Ag3AuTe2 in R32; DFT (PBEsol); hole mass (harmonic mean over directions): 0.644 m_e; elastic constant C11: 81.17 GPa; elastic constant C12: 65.21 GPa; elastic constant C13: 19.59 GPa; elastic constant C33: 77.29 GPa
BiScS3 in P21/m; r2SCAN-L; hole mass (harmonic mean over directions): 0.616 m_e
Sb2S2Te in R3m; optB86b-vdW; hole mass (harmonic mean over directions): 0.318 m_e
PtSeBr2 in P21/m; rVV10; hole mass (harmonic mean over directions): 0.860 m_e; shear modulus (Hill average): 12.26 GPa; Young's modulus (Hill average): 31.86 GPa; Poisson's ratio (Hill average): 0.299
ordered Cd0.75Mg0.125Zn0.125S0.75Se0.25 in Fmm2, +3.6% biaxial strain in the (010) plane; DFT (PBEsol); hole mass (harmonic mean over directions): 0.285 m_e; energy relative to the unstrained cell: 17.40 meV/atom; mean in-plane stress, positive in tension: 3.285 GPa
ordered Mg0.5Hg0.5S in R-3m; r2SCAN meta-GGA; hole mass (harmonic mean over directions): 1.052 m_e
BiAt3 in R-3; DFT-LDA (remark: doubtful); hole mass (harmonic mean over directions): 1.213 m_e
Nb2CoIrPb2 in P-4m2; MS2 (remark: doubtful); hole mass (harmonic mean over directions): 0.444 m_e
Hg2SeS in C2/m; r2SCAN meta-GGA; hole mass (harmonic mean over directions): 0.429 m_e
Bi4Se3SCl4 in Pm; r2SCAN+D3(BJ); hole mass (harmonic mean over directions): 1.472 m_e
AlBNP in C2/m, at 10 GPa; rev-vdW-DF2; hole mass (harmonic mean over directions): 0.551 m_e
boron phosphide (BP) in P63/mmc, +0.75% biaxial strain in the (0001) plane; GFN1-xTB (tight binding) (remark: doubtful); hole mass (harmonic mean over directions): 0.521 m_e
Pb2Sn2HgS5 in Cm; HISS+SOC (remark: doubtful); hole mass (harmonic mean over directions): 0.341 m_e
Ag4CuCl5 in R3m, +1.6% biaxial strain in the (0001) plane; GFN1-xTB (tight binding) (remark: doubtful); hole mass (harmonic mean over directions): 8.285 m_e
SiSe2 in P6322; r2SCAN meta-GGA; hole mass (harmonic mean over directions): 0.763 m_e
Ba2SiS4 in Ama2; TPSS; hole mass (harmonic mean over directions): 1.299 m_e
alpha-carbon tetrafluoride in C2/c; r2SCAN+D3(BJ) (remark: doubtful); hole mass (harmonic mean over directions): 8.449 m_e
Pt3NiO8 in R-3m, two-dimensional crystal, 1 layer; rVV10; hole mass (harmonic mean over directions): 3.352 m_e
C4H6N6O3 in C2/c, at 2 GPa; TASK (remark: doubtful); hole mass (harmonic mean over directions): 4.533 m_e
HgPb2I4 in C2/m; r2SCAN meta-GGA; hole mass (harmonic mean over directions): 0.860 m_e
Zn2CdHgTe4 in I-42m; r2SCAN meta-GGA; hole mass (harmonic mean over directions): 0.167 m_e
Mg4Ta2O9 in P63/m; r2SCAN meta-GGA (remark: doubtful); hole mass (harmonic mean over directions): 2.355 m_e
InS in P63/mmc; AK13; hole mass (harmonic mean over directions): 0.590 m_e
AgCrP2S6 in P2/c, -1.2% uniaxial strain along [001]; r2SCAN+rVV10 (remark: not the ground state); hole mass (harmonic mean over directions): 1.893 m_e; largest spin moment on one atom: 3.012 μB; energy relative to the unstrained cell: 0.980 meV/atom; uniaxial stress, positive in tension: -1.239 GPa